Simulation summary

Compound	Space group	Functional	Mean distance between the Ge site and its first-shell neighbors [Å]
GeSiO3	P2/c	PBEsol	2.117